DFT results

ordered BaGaAlSe3.5S0.5 in No. 8 by r²SCAN → static k value 9
Mn2InP2 in No. 65, in the Mn2InB2 lattice by GGA-PBEsol → minimum optical phonon frequency ω_min at the Γ point (imaginary modes negative) -180.7 cm⁻¹
C9H5Cl2NO in No. 13 by HSE → theoretical smallest direct band-gap energy Eg,dir 3.04 eV, theoretical band gap including spin-orbit coupling 3.04 eV
Ag3Ge5P6 in I-43m, at 300 K by r²SCAN → v_median of heat-carrying phonons 1.3 km/s
TiVMo2O6 in No. 146 by r2SCAN+U → C15 -7.1 GPa
ordered Ba0.5Ca2.5As2 in No. 12 by r2SCAN+rVV10 → barium 5p occupation number per atom 6.0, Ba 5p-band center vs. VBM (occupied states) -13.16 eV, arsenic 4s occupation number per atom 1.8, As 4s-band center vs. VBM (occupied states) -9.69 eV, arsenic 4p occupation number per atom 5.0, As 4p-band center vs. VBM (occupied states) -1.64 eV
C26H42Cl4N4O in No. 1 by r2SCAN+rVV10 → theoretical VBM–CBM gap 3.1 eV
Cmcm Pd3S(001) grown on P6_3/mmc Er(10-10) by r2SCAN+rVV10 → ideal work of separation 4.48 J m⁻², shortest nearest-neighbour distance across the interface 2.60 Å